[MACE-MPA-0 (machine-learned potential)] Ti2Pt2Se3STe4 (P1) (remark: doubtful: it includes the strain energy of another functional's geometry): energy of mixing from TiPtSe2Te2 and TiPtS2Te2 in the Cm structure = -4.272 meV/atom